DFT results

compound	space group	functional	C44 [GPa]	ν_VRH	longitudinal wave velocity of the polycrystalline aggregate [km s⁻¹]	shear sound speed (polycrystalline) [km s⁻¹]	Debye temperature ΘD from the average sound velocity [K]
tetragonal ordered Mg0.75Cd0.125Zn0.125	I4/mmm, No. 139	PET-OMat-S (machine-learned potential)	25.20	0.328	4.201	2.124	255.2